At the r2SCAN meta-GGA level, La2AgAl5 [Cmcm, no. 63] shows a mean Bader charge (La) of 1.33 e, a mean Bader charge (Ag) of -1.57 e and a mean Bader charge (Al) of -0.22 e.

According to r2SCAN meta-GGA, NaAgRhF6 [P42nm] has a site moments (Ag) of 0.24 μB and a site moments (Rh) of 0.38 μB.